DFT results

* CeHg4Pb [P6/mmm]: DFT (r2SCAN) cohesive energy 1.75 eV/atom, density 12.38 g/cm³, formation energy with spin-orbit coupling -0.352 eV/atom
* LaY2 [P-3m1]: DFT (r2SCAN) cohesive energy 4.02 eV/atom, density 5.02 g/cm³
* RbLi2AcI6 [R-3]: r2SCAN+rVV10 cohesive energy 3.23 eV/atom, density 4.03 g/cm³, formation energy with spin-orbit coupling -1.552 eV/atom
* CaCu2S2 [P-3m1]: AFQMC cohesive energy 4.063 eV/atom